Calculated properties

formula & symmetry & method & theoretical E$_g$^dir [eV] \\
\hline
Sr2La2CuTi3O12 & P4/mmm & hybrid DFT (HSE06) & 2.20 \\